Computed values

Compound & Symmetry & Functional & Remark & Result \\
\hline
LaC2 (lanthanum dicarbide) & Immm & r2SCAN & - & magnetic moment per formula unit 0.00 μB \\
Mn2AuAl & Pmmm & PBEsol & another spin order may be lower & magnetic moment per formula unit 5.95 μB \\
CrMgO4V & Imma & HSE06 & - & total magnetic moment per formula unit 1.00 μB \\
Ga2Se4Zr & P3m1 & HSEsol & - & magnetic moment per formula unit 0.00 μB \\
F5SbTl2 & Fmm2 & vdW-DF-cx & - & total spin moment 0.00 μB/formula unit \\
Cl3InSn & Cmcm & r²SCAN+rVV10 & - & total magnetic moment 0.00 μB per formula unit \\
YAlO3 (yttrium orthoaluminate) & Pnma & LDA & - & net magnetic moment 0.00 μB/formula unit \\
NaCa3IrO6 & R-3c & r2SCAN & - & magnetic moment per formula unit 0.00 μB \\
Fe3GaLi4O8 & P-4m2 & r²SCAN+U & - & total spin moment per formula unit 0.00 μB \\
NiPY & P-6m2 & r2SCAN & - & magnetic moment 0.00 μB/formula unit \\
Mg24Zn7MoTe32 & P-42m & r²SCAN+rVV10 & the magnetic order is undecided & total magnetic moment 4.00 μB/formula unit \\
Ti3SbN & Cmcm & r2SCAN & - & total spin moment 0.00 μB/formula unit \\
SSe5V2Zr & P3m1 & HSE06 & another spin order may be lower & magnetic moment 2.04 μB per formula unit \\
USb2 (uranium diantimonide) & P4/nmm & PBEsol+SOC & - & magnetic moment 0.00 μB/formula unit \\
Hf2N (dihafnium nitride) & P42/mnm & r2SCAN & - & magnetic moment 0.00 μB per formula unit \\
F6IrNa & R-3 & r2SCAN & the magnetic order is undecided & total magnetic moment 2.0 μB per formula unit \\